First-principles data

Compound; Space group; Case; Method; Remark; Result
stannite-type CdCu2GeTe4; -; self-trapped hole; r2SCAN+rVV10; no self-trapped carrier was found; self-trapping energy 0.00 eV
defect chalcopyrite ZnGa2Se4; I-4; self-trapped electron; DFT (r2SCAN); no self-trapped carrier was found; self-trapping energy 0.00 eV
orthorhombic dicalcium stannide; -; self-trapped hole; DFT (r2SCAN); no self-trapped carrier was found; self-trapping energy 0.00 eV
BaTe4O9; C2/c, #15; self-trapped hole; DFT (r2SCAN); -; "self-trapping energy 0.46 eV; energy level above the valence band maximum 1.51 eV; lattice distortion energy 1.05 eV; hopping energy barrier E_hop 0.16 eV"
MgBa2B6O12; R-3, #148; self-trapped electron; DFT (r2SCAN); -; "self-trapping energy 1.02 eV; depth of the level below the bottom of the conduction band 3.44 eV; lattice distortion energy 2.42 eV; hopping energy barrier E_hop 1.02 eV"
InCdAgSe3; Cm, #8; self-trapped hole; r2SCAN+rVV10; no self-trapped carrier was found; self-trapping energy 0.00 eV
GeNb2Te4; P21/c; self-trapped hole; r2SCAN+rVV10; no self-trapped carrier was found; self-trapping energy 0.00 eV
BeCdSn2As4; I-4; self-trapped hole; r2SCAN+rVV10; no self-trapped carrier was found; self-trapping energy 0.00 eV
Sc2SrS4; Pnma, #62; self-trapped electron; DFT (r2SCAN); no self-trapped carrier was found; self-trapping energy 0.00 eV
MgSiO3; Pbca; self-trapped electron; DFT (r2SCAN); -; "self-trapping energy 0.42 eV; depth of the level below the bottom of the conduction band 3.31 eV; lattice distortion energy 2.89 eV"
gallium monoxide; P41212, #92; self-trapped hole; DFT (r2SCAN); -; "self-trapping energy 0.51 eV; energy level above the valence band maximum 1.43 eV; lattice distortion energy 0.92 eV; hopping energy barrier E_hop 0.20 eV"
Zn2HgTe3; Cc, #9; self-trapped electron; r2SCAN+rVV10; no self-trapped carrier was found; self-trapping energy 0.00 eV